optPBE-vdW gives tetragonal Cu₂Pt₃Mo (space group P4/mmm) a unit cell volume of 87.51 Å³ and a number of atoms in the cell of 6.